Calculated properties

At the r2SCAN+D3(BJ) level, a two-dimensional crystal of SiP (double layer, interlayer rotation 180°, P at the Si top site) shows a bilayer binding energy of 0.295 J/m2.